Simulation summary

Our DFT code (PBE) gives Si-decorated Zr Σ7(21-30) boundary (2 solute atoms) a boundary energy σGB of -0.302 J/m^2, a mean solute segregation energy of -1.16 eV per solute and an eGB of 0.508 angstrom.
VASP (PBEsol) predicts that the Mo Σ5(310) grain boundary co-doped with B and C has a boundary energy σGB of -1.78 J/m^2, a solute embrittlement potency (EP) of -0.626 eV per solute and an eGB of 0.461 angstrom.